Computed values

orthorhombic Sc-Hf-Rh compound Sc2HfRh3 in No. 65 was studied in DFT-r2SCAN, where its Hf quadrupolar coupling constant CQ (absolute value) equals 228 MHz and its highest-frequency Hf NQR line equals 48.8 MHz.
Within DFT-r2SCAN, orthorhombic Sr2BeHfS5 (strontium beryllium hafnium sulfide) in No. 36 is found to have a Hf quadrupolar coupling constant CQ (absolute value) of 1558 MHz and a highest-frequency Hf NQR line of 332 MHz.
Within DFT-r2SCAN, monoclinic Zn-Ga-Bi compound ZnGa4Bi in No. 12 is found to have a Bi quadrupolar coupling constant CQ (absolute value) of 92.8 MHz and a highest-frequency Bi NQR line of 14.6 MHz.
orthorhombic HfAuB (hafnium gold boride) in No. 63 was studied in DFT-r2SCAN, where its B quadrupolar coupling constant CQ (absolute value) equals 0.523 MHz and its highest-frequency B NQR line equals 0.261 MHz.
monoclinic CoMn2O6 (cobalt manganese oxide) in No. 12 was studied in r2SCAN+U+rVV10, where its Mn quadrupolar coupling constant CQ (absolute value) equals 17.2 MHz and its highest-frequency Mn NQR line equals 5.15 MHz.
orthorhombic ordered Ba0.5Sr0.5Ir in No. 38 was studied in DFT-r2SCAN, where its Sr quadrupolar coupling constant CQ (absolute value) equals 30.7 MHz and its highest-frequency Sr NQR line equals 4.93 MHz.
hexagonal Co3MnO8 (cobalt manganese oxide) in No. 186 was studied in r2SCAN+U, where its Mn quadrupolar coupling constant CQ (absolute value) equals 10.8 MHz and its highest-frequency Mn NQR line equals 3.24 MHz.
Within DFT-r2SCAN, NbCuGe in Pnma is found to have a Cu quadrupolar coupling constant CQ (absolute value) of 5.65 MHz, a highest-frequency Cu NQR line of 2.98 MHz, an EFG tensor eigenvalue Vzz for Ge of 6.48 ×10²¹ V/m², a quadrupole asymmetry parameter for germanium of 0.17, a Ge quadrupolar coupling constant CQ (absolute value) of 30.7 MHz and a highest-frequency Ge NQR line of 5.11 MHz.
Within DFT-r2SCAN, orthorhombic Sc2Rh5Ge (scandium rhodium germanide) in No. 55 is found to have a Ge quadrupolar coupling constant CQ (absolute value) of 26.8 MHz and a highest-frequency Ge NQR line of 4.20 MHz.
monoclinic CaMgTi2O6 (calcium magnesium titanium oxide) in No. 15 was studied in DFT-r2SCAN, where its Mg quadrupolar coupling constant CQ (absolute value) equals 11.4 MHz, its highest-frequency Mg NQR line equals 3.41 MHz, its EFG tensor eigenvalue Vzz for Ti equals -2.36 ×10²¹ V/m², its quadrupole asymmetry parameter for titanium equals 0.37, its Ti quadrupolar coupling constant CQ (absolute value) equals 14.1 MHz and its highest-frequency Ti NQR line equals 2.98 MHz.
Within DFT-r2SCAN, tetragonal Mg-Ti-In compound MgTi2In4 in No. 139 is found to have a Ti quadrupolar coupling constant CQ (absolute value) of 17.3 MHz, a highest-frequency Ti NQR line of 3.67 MHz, an EFG tensor eigenvalue Vzz for In of -18.0 ×10²¹ V/m², a quadrupole asymmetry parameter for indium of 0.99, an In quadrupolar coupling constant CQ (absolute value) of 336 MHz and a highest-frequency In NQR line of 51.3 MHz.
Within r2SCAN+rVV10, monoclinic LiHSO4 (lithium hydrogen sulfate) in No. 14 is found to have a H quadrupolar coupling constant CQ (absolute value) of 0.182 MHz, a highest-frequency H NQR line of 0.143 MHz, an EFG tensor eigenvalue Vzz for S of 3.66 ×10²¹ V/m², a quadrupole asymmetry parameter for sulfur of 0.36, a S quadrupolar coupling constant CQ (absolute value) of 6.13 MHz and a highest-frequency S NQR line of 3.13 MHz.
tetragonal Ti-Ta-Rh compound TiTaRh2 in No. 123 was studied in DFT-r2SCAN, where its Ta quadrupolar coupling constant CQ (absolute value) equals 362 MHz, its highest-frequency Ta NQR line equals 77.6 MHz, its EFG tensor eigenvalue Vzz for Rh equals 2.85 ×10²¹ V/m² and its quadrupole asymmetry parameter for rhodium equals 0.36.
Within r2SCAN+U, triclinic MgIn2VO6 (magnesium indium vanadium oxide) in No. 1 is found to have a V quadrupolar coupling constant CQ (absolute value) of 8.52 MHz and a highest-frequency V NQR line of 1.82 MHz.
Within DFT-r2SCAN, cubic LiRaLaTeO6 in No. 216 is found to have an O quadrupolar coupling constant CQ (absolute value) of 5.55 MHz and a highest-frequency O NQR line of 1.54 MHz.
Within DFT-r2SCAN, La2Pd2Au in Cmmm is found to have a Pd quadrupolar coupling constant CQ (absolute value) of 241 MHz and a highest-frequency Pd NQR line of 64.3 MHz.
Within r2SCAN+U, hexagonal RbU(SO4)2 in No. 194 is found to have a S quadrupolar coupling constant CQ (absolute value) of 1.21 MHz and a highest-frequency S NQR line of 0.607 MHz.
tetragonal CaMgP (calcium magnesium phosphide) in No. 139 was studied in DFT-r2SCAN, where its Mg quadrupolar coupling constant CQ (absolute value) equals 4.73 MHz, its highest-frequency Mg NQR line equals 1.41 MHz, its EFG tensor eigenvalue Vzz for P equals 0.70 ×10²¹ V/m² and its quadrupole asymmetry parameter for phosphorus equals 0.00.
Within r2SCAN+rVV10, LiCl2F8 in C2/c is found to have a Cl quadrupolar coupling constant CQ (absolute value) of 120 MHz and a highest-frequency Cl NQR line of 60.1 MHz.
Within DFT-r2SCAN, rhombohedral Mg-Hf-Sn compound MgHfSn2 in No. 166 is found to have a Hf quadrupolar coupling constant CQ (absolute value) of 779 MHz, a highest-frequency Hf NQR line of 167 MHz, an EFG tensor eigenvalue Vzz for Sn of -22.7 ×10²¹ V/m² and a quadrupole asymmetry parameter for tin of 0.00.
orthorhombic Nb-V-Co-Pt compound NbVCoPt in No. 47 was studied in DFT-r2SCAN, where its V quadrupolar coupling constant CQ (absolute value) equals 2.31 MHz, its highest-frequency V NQR line equals 0.491 MHz, its EFG tensor eigenvalue Vzz for Co equals 1.83 ×10²¹ V/m², its Co quadrupolar coupling constant CQ (absolute value) equals 18.6 MHz and its highest-frequency Co NQR line equals 3.99 MHz.
BaBeNpN3 in P-1 was studied in DFT-r2SCAN, where its Be quadrupolar coupling constant CQ (absolute value) equals 1.20 MHz and its highest-frequency Be NQR line equals 0.636 MHz.
triclinic C32H26N2O2S4 in No. 2 was studied in r2SCAN+rVV10, where its N quadrupolar coupling constant CQ (absolute value) equals 3.01 MHz and its highest-frequency N NQR line equals 2.36 MHz.
Within DFT-r2SCAN, tetragonal Hf-Al-Bi compound Hf2AlBi3 in No. 115 is found to have an Al quadrupolar coupling constant CQ (absolute value) of 13.4 MHz and a highest-frequency Al NQR line of 4.03 MHz.
tetragonal Mg-Ir-Pd compound Mg2IrPd in No. 123 was studied in DFT-r2SCAN, where its Pd quadrupolar coupling constant CQ (absolute value) equals 62.8 MHz and its highest-frequency Pd NQR line equals 18.8 MHz.
monoclinic Sr-Mg-Pd compound SrMg3Pd in No. 11 was studied in DFT-r2SCAN, where its Pd quadrupolar coupling constant CQ (absolute value) equals 107 MHz and its highest-frequency Pd NQR line equals 32.2 MHz.
Within r2SCAN+rVV10, CsNaPbCl6 in P312 is found to have a Na quadrupolar coupling constant CQ (absolute value) of 0.580 MHz, a highest-frequency Na NQR line of 0.290 MHz, an EFG tensor eigenvalue Vzz for Pb of -1.01 ×10²¹ V/m², a quadrupole asymmetry parameter for lead of 0.00, an EFG tensor eigenvalue Vzz for Cl of 18.9 ×10²¹ V/m² and a quadrupole asymmetry parameter for chlorine of 0.11.
trigonal Nb3SIBr3Cl3 in No. 156 was studied in r2SCAN+rVV10, where its Cl quadrupolar coupling constant CQ (absolute value) equals 11.2 MHz and its highest-frequency Cl NQR line equals 5.64 MHz.
Within r2SCAN+U, CuTiF6 in P-1 is found to have a Ti quadrupolar coupling constant CQ (absolute value) of 27.6 MHz and a highest-frequency Ti NQR line of 5.91 MHz.
Within DFT-r2SCAN, tetragonal La2Au3GaGe4 (lanthanum gold gallium germanide) in No. 115 is found to have a Ga quadrupolar coupling constant CQ (absolute value) of 33.9 MHz and a highest-frequency Ga NQR line of 17.0 MHz.
Within DFT-r2SCAN, monoclinic MgCuSi (magnesium copper silicide) in No. 12 is found to have a Cu quadrupolar coupling constant CQ (absolute value) of 9.85 MHz, a highest-frequency Cu NQR line of 5.65 MHz, an EFG tensor eigenvalue Vzz for Si of 1.91 ×10²¹ V/m² and a quadrupole asymmetry parameter for silicon of 0.75.
BaPdPtBi2 in P21/m was studied in r2SCAN+rVV10, where its Pd quadrupolar coupling constant CQ (absolute value) equals 11.7 MHz and its highest-frequency Pd NQR line equals 3.25 MHz.